LuMg₂O₅B (Pbam, No. 55); r²SCAN+rVV10; unit cell volume (36 atoms): 381.2 Å³; volume per atom: 10.59 Å³